Within r²SCAN+rVV10 shifted to the HSE06 gap, DyIBr2 in C2/m (remark: 4f levels left out) is found to have a direct absorption onset at α = 1 μm⁻¹ of 4.53 eV, a calculated absorption threshold measured from the band-gap energy of 0.37 eV, a direct absorption onset at α = 10 μm⁻¹ of 4.66 eV, a 589 nm absorption coefficient due to k-conserving transitions of 0.00 per μm and a maximum theoretical PV efficiency for a 0.5-micrometer-thick absorber (direct absorption only) of 0.0 %. monoclinic USr2BaO6 in No. 7 was studied in r²SCAN shifted to the HSE06 gap, where its direct absorption onset at α = 1 μm⁻¹ equals 4.29 eV, its calculated absorption threshold measured from the band-gap energy equals 0.13 eV, its direct absorption onset at α = 10 μm⁻¹ equals 5.15 eV, its 589 nm absorption coefficient due to k-conserving transitions equals 0.00 per μm and its maximum theoretical PV efficiency for a 0.5-micrometer-thick absorber (direct absorption only) equals 0.0 %. Within r²SCAN shifted to the HSE06 gap, Ca2HoSbO6 in R3 (remark: 4f levels left out) is found to have a direct absorption onset at α = 1 μm⁻¹ of 5.85 eV, a calculated absorption threshold measured from the band-gap energy of 0.28 eV, a direct absorption onset at α = 10 μm⁻¹ of 6.25 eV, a 589 nm absorption coefficient due to k-conserving transitions of 0.00 per μm and a maximum theoretical PV efficiency for a 0.5-micrometer-thick absorber (direct absorption only) of 0.0 %. Within r²SCAN shifted to the HSE06 gap, orthorhombic Al4PbBaO8 in No. 44 is found to have a direct absorption onset at α = 1 μm⁻¹ of 5.74 eV, a calculated absorption threshold measured from the band-gap energy of 0.07 eV, a direct absorption onset at α = 10 μm⁻¹ of 5.82 eV, a 589 nm absorption coefficient due to k-conserving transitions of 0.00 per μm and a maximum theoretical PV efficiency for a 0.5-micrometer-thick absorber (direct absorption only) of 0.0 %. Within r²SCAN shifted to the HSE06 gap, orthorhombic Na2Mg3(SO4)3(OH)2·4H2O in No. 36 is found to have a direct absorption onset at α = 1 μm⁻¹ of 7.93 eV, a calculated absorption threshold measured from the band-gap energy of 0.95 eV, a direct absorption onset at α = 10 μm⁻¹ of 9.19 eV, a 589 nm absorption coefficient due to k-conserving transitions of 0.00 per μm and a maximum theoretical PV efficiency for a 0.5-micrometer-thick absorber (direct absorption only) of 0.0 %. trigonal CdYIO6 in No. 163 was studied in r²SCAN shifted to the HSE06 gap, where its direct absorption onset at α = 1 μm⁻¹ equals 3.99 eV, its calculated absorption threshold measured from the band-gap energy equals 0.59 eV, its direct absorption onset at α = 10 μm⁻¹ equals 4.82 eV, its 589 nm absorption coefficient due to k-conserving transitions equals 0.00 per μm and its maximum theoretical PV efficiency for a 0.5-micrometer-thick absorber (direct absorption only) equals 0.3 %. BiMgO2F in P4mm was studied in r²SCAN shifted to the HSE06 gap with spin–orbit coupling, where its direct absorption onset at α = 1 μm⁻¹ equals 3.60 eV, its calculated absorption threshold measured from the band-gap energy equals 0.41 eV, its direct absorption onset at α = 10 μm⁻¹ equals 4.31 eV, its 589 nm absorption coefficient due to k-conserving transitions equals 0.00 per μm and its maximum theoretical PV efficiency for a 0.5-micrometer-thick absorber (direct absorption only) equals 0.7 %. Within r²SCAN shifted to the HSE06 gap, trigonal Ga2InTlF8 in No. 164 is found to have a direct absorption onset at α = 1 μm⁻¹ of 4.34 eV, a calculated absorption threshold measured from the band-gap energy of 0.03 eV, a direct absorption onset at α = 10 μm⁻¹ of 4.57 eV, a 589 nm absorption coefficient due to k-conserving transitions of 0.00 per μm and a maximum theoretical PV efficiency for a 0.5-micrometer-thick absorber (direct absorption only) of 0.0 %.